Simulation summary

Task: estimate the r2SCAN with HSE06 band edges result for a native Ge interstitial (Ge_i) in chalcopyrite BeGeN2 (host decomposition products as atomic reservoirs).
Answer: formation energy E_f of the defect with charge +2 for a Fermi level at the top of the valence band 4.09 eV, formation energy E_f of the defect with charge +1 for a Fermi level at the top of the valence band 7.86 eV, formation energy E_f of the defect with charge 0 for a Fermi level at the top of the valence band 10.65 eV and formation energy E_f of the defect with charge -1 for a Fermi level at the top of the valence band 14.32 eV

Q: What does r2SCAN+rVV10 with HSE06 band edges give for Tb on Na's site in NaSmSe2 in R-3m (in the growth that favours it most) (remark: further charges may be stable)?
A: The formation energy E_f of the defect with charge +2 for a Fermi level at the top of the valence band is -3.98 eV, the formation energy E_f of the defect with charge +1 for a Fermi level at the top of the valence band is -1.58 eV and the formation energy E_f of the defect with charge 0 for a Fermi level at the top of the valence band is 0.92 eV.

Q: What does r2SCAN+rVV10 with HSE06 band edges give for a native S interstitial (S_i) in ordered SrSe0.75S0.25 in R-3m (at the defect's most favorable μ limit) (remark: further charges may be stable)?
A: The formation energy E_f of the defect with charge 0 for a Fermi level at the top of the valence band is 1.48 eV and the formation energy E_f of the defect with charge -2 for a Fermi level at the top of the valence band is 6.91 eV.

Task: estimate the r2SCAN with HSE06 band edges result for Sn on Bi's site in BiCuPtS3 in P212121 (in the growth that favours it most).
Answer: formation energy E_f of the defect with charge 0 for a Fermi level at the top of the valence band 0.93 eV and formation energy E_f of the defect with charge -1 for a Fermi level at the top of the valence band 1.02 eV

Task: estimate the r2SCAN with HSE06 band edges result for antisite F on the O sublattice (F_O) in FO4PZr in C2/c (8f position, fractional coordinates 0.16, 0.01, 0.41, synthesis conditions most favouring the defect).
Answer: formation energy E_f of the defect with charge +1 for a Fermi level at the top of the valence band -2.81 eV, formation energy E_f of the defect with charge 0 for a Fermi level at the top of the valence band 2.32 eV and formation energy E_f of the defect with charge -1 for a Fermi level at the top of the valence band 6.14 eV

Task: estimate the r2SCAN with HSE06 band edges result for substitutional P on the S site (P_S) in ordered AgTe0.5S1.5 in Cc (Wyckoff position 4a at (0.28, 0.13, 0.64), chemical potentials most favourable to the defect).
Answer: formation energy E_f of the defect with charge +2 for a Fermi level at the top of the valence band 1.68 eV, formation energy E_f of the defect with charge +1 for a Fermi level at the top of the valence band 1.96 eV, formation energy E_f of the defect with charge 0 for a Fermi level at the top of the valence band 2.85 eV and formation energy E_f of the defect with charge -1 for a Fermi level at the top of the valence band 3.52 eV

Task: estimate the r2SCAN with HSE06 band edges result for substitutional Mg on the Ga site (Mg_Ga) in ordered Ga0.5Al0.5N in P3m1 (at the defect's most favorable μ limit) (remark: further charges may be stable).
Answer: formation energy E_f of the defect with charge 0 for a Fermi level at the top of the valence band 2.07 eV and formation energy E_f of the defect with charge -1 for a Fermi level at the top of the valence band 2.80 eV

Q: What does r2SCAN with HSE06 band edges give for a native Ca interstitial (Ca_i) in Ca2GeO4 in Pnma (at the defect's most favorable μ limit) (remark: further charges may be stable)?
A: The formation energy E_f of the defect with charge +2 for a Fermi level at the top of the valence band is -4.37 eV and the formation energy E_f of the defect with charge 0 for a Fermi level at the top of the valence band is 3.89 eV.

Q: What does r2SCAN with HSE06 band edges give for a Tb monovacancy (V_Tb) in NOSe2Tb3 in C2/m (4i site, fractional coordinates 0.19, 0, 0.68, growth regime where this defect forms most readily)?
A: The formation energy E_f of the defect with charge +3 for a Fermi level at the top of the valence band is 3.08 eV, the formation energy E_f of the defect with charge +2 for a Fermi level at the top of the valence band is 3.44 eV, the formation energy E_f of the defect with charge +1 for a Fermi level at the top of the valence band is 3.83 eV, the formation energy E_f of the defect with charge 0 for a Fermi level at the top of the valence band is 5.21 eV, the formation energy E_f of the defect with charge -2 for a Fermi level at the top of the valence band is 7.56 eV and the formation energy E_f of the defect with charge -3 for a Fermi level at the top of the valence band is 9.00 eV.

Q: What does r2SCAN with HSE06 band edges give for substitutional F on the S site (F_S) in CaS4Y2 in Pnma (4c site at fractional coordinates (0.03, 0.25, 0.88), growth optimized for forming this defect) (remark: further charges may be stable)?
A: The formation energy E_f of the defect with charge +1 for a Fermi level at the top of the valence band is -1.33 eV and the formation energy E_f of the defect with charge 0 for a Fermi level at the top of the valence band is 1.10 eV.

Q: What does r2SCAN+rVV10 with HSE06 band edges give for substitutional La on the Hg site (La_Hg) in HgNa4P2 in R-3m (at the defect's most favorable μ limit) (remark: further charges may be stable)?
A: The formation energy E_f of the defect with charge +1 for a Fermi level at the top of the valence band is 0.96 eV and the formation energy E_f of the defect with charge -1 for a Fermi level at the top of the valence band is 3.62 eV.

Q: What does r2SCAN+rVV10 with HSE06 band edges give for substitutional F on the Se site (F_Se) in ordered Bi2Se1.5S1.5 in Pmc2_1 (Wyckoff position 2a at (0, 0.05, 0.71), chemical potentials most favourable to the defect) (remark: further charges may be stable)?
A: The formation energy E_f of the defect with charge +1 for a Fermi level at the top of the valence band is -0.63 eV and the formation energy E_f of the defect with charge -1 for a Fermi level at the top of the valence band is 2.59 eV.

Q: What does r2SCAN with HSE06 band edges give for antisite N on the Si sublattice (N_Si) in Ba3Ca2N6Si2 in C2/c (at the defect's most favorable μ limit)?
A: The formation energy E_f of the defect with charge +1 for a Fermi level at the top of the valence band is 2.80 eV, the formation energy E_f of the defect with charge -1 for a Fermi level at the top of the valence band is 5.71 eV, the formation energy E_f of the defect with charge -2 for a Fermi level at the top of the valence band is 8.25 eV and the formation energy E_f of the defect with charge -3 for a Fermi level at the top of the valence band is 11.22 eV.

Task: estimate the r2SCAN with HSE06 band edges result for Li on Mg's site in MgGeO3 in Pbca (site 8c at 0.16 0.12 0.51, in the growth that favours it most) (remark: further charges may be stable).
Answer: formation energy E_f of the defect with charge 0 for a Fermi level at the top of the valence band 1.57 eV and formation energy E_f of the defect with charge -1 for a Fermi level at the top of the valence band 3.36 eV

Task: estimate the r2SCAN with HSE06 band edges result for substitutional Zn on the Si site (Zn_Si) in β-N4Si3 (at the defect's most favorable μ limit) (remark: further charges may be stable).
Answer: formation energy E_f of the defect with charge +1 for a Fermi level at the top of the valence band 5.30 eV, formation energy E_f of the defect with charge 0 for a Fermi level at the top of the valence band 4.91 eV, formation energy E_f of the defect with charge -1 for a Fermi level at the top of the valence band 5.94 eV and formation energy E_f of the defect with charge -2 for a Fermi level at the top of the valence band 7.67 eV

Q: What does r2SCAN with HSE06 band edges give for substitutional C on the O site (C_O) in 3R-AgO2Rh (at the defect's most favorable μ limit) (remark: further charges may be stable)?
A: The formation energy E_f of the defect with charge 0 for a Fermi level at the top of the valence band is 4.09 eV and the formation energy E_f of the defect with charge -1 for a Fermi level at the top of the valence band is 5.61 eV.

Task: estimate the r2SCAN with HSE06 band edges result for a native In interstitial (In_i) in InNbO4 in C2/m (at the defect's most favorable μ limit) (remark: further charges may be stable).
Answer: formation energy E_f of the defect with charge +3 for a Fermi level at the top of the valence band -7.84 eV, formation energy E_f of the defect with charge +2 for a Fermi level at the top of the valence band -4.71 eV and formation energy E_f of the defect with charge +1 for a Fermi level at the top of the valence band -2.34 eV

Q: What does r2SCAN with HSE06 band edges give for substitutional F on the S site (F_S) in ordered MgSe0.5S0.5 in P3m1 (at the defect's most favorable μ limit)?
A: The formation energy E_f of the defect with charge +1 for a Fermi level at the top of the valence band is -1.15 eV, the formation energy E_f of the defect with charge 0 for a Fermi level at the top of the valence band is 1.87 eV and the formation energy E_f of the defect with charge -1 for a Fermi level at the top of the valence band is 5.27 eV.

Task: estimate the r2SCAN with HSE06 band edges result for antisite S on the Se sublattice (S_Se) in CuGaSSe in I2_12_12_1 (at the defect's most favorable μ limit).
Answer: formation energy E_f of the defect with charge 0 for a Fermi level at the top of the valence band 0.00 eV

Task: estimate the r2SCAN with HSE06 band edges result for a Si monovacancy (V_Si) in BaO7Si2Zn2 in Cmcm (at the defect's most favorable μ limit).
Answer: formation energy E_f of the defect with charge -4 for a Fermi level at the top of the valence band 18.28 eV

Q: What does r2SCAN+rVV10 with HSE06 band edges give for substitutional Eu on the Mg site (Eu_Mg) in AsMgPSn in I2_12_12_1 (at the defect's most favorable μ limit)?
A: The formation energy E_f of the defect with charge +2 for a Fermi level at the top of the valence band is 1.64 eV, the formation energy E_f of the defect with charge +1 for a Fermi level at the top of the valence band is 1.20 eV, the formation energy E_f of the defect with charge 0 for a Fermi level at the top of the valence band is 1.72 eV and the formation energy E_f of the defect with charge -1 for a Fermi level at the top of the valence band is 3.99 eV.